crystal  symmetry  system  method  result
C14 Mg2Y  P63/mmc  -  r2SCAN  mean on site force constant (Y) 48 N/m; mean on site force constant (Mg) 58 N/m
Y4N2Te2S  C2/m  at 300 K  r2SCAN  frequency below which heat is carried in 100 nm grains (50%) 73 cm-1; frequency below which heat is carried in 100 nm grains (90%) 185 cm-1
Co3Ti2Mg  P4/mmm  -  r2SCAN + SOC  spin magnetisation 0.20 T
infinite-layer SrFeO2  P4/mmm  at 600 K  r2SCAN+U  lattice thermal conductivity 3.7 W/(m K); isotopically pure lattice thermal conductivity 3.7 W/(m K); lattice thermal conductivity in 100 nm grains 3.1 W/(m K); lattice thermal diffusivity 1.3 mm²/s; isochoric heat capacity 2.86 MJ/(m³ K); heat capacity weighted anharmonic linewidth percent of frequency 6.8
Zn4LaCa2  Immm  -  r2SCAN  permittivity at 633 nm (ε1) -14; permittivity at 633 nm (ε2) 11
MnNi2GeO6  R3  at 300 K  r2SCAN+U  lattice thermal conductivity within one 100 nm grain (a) 9.5 W/(m K); lattice thermal conductivity within one 100 nm grain (b) 9.5 W/(m K); lattice thermal conductivity within one 100 nm grain (c) 9.1 W/(m K)
Ga2MgS4  P-42m  -  PBEsol  static dielectric constant 9
CuGaGeTe4  I-4  -  r2SCAN+rVV10  vibrational free energy (50 K) 23 meV/atom; vibrational free energy (100 K) 16 meV/atom; vibrational free energy (200 K) -10 meV/atom; vibrational free energy (298 K) -47 meV/atom; vibrational free energy (600 K) -206 meV/atom; vibrational free energy (1000 K) -476 meV/atom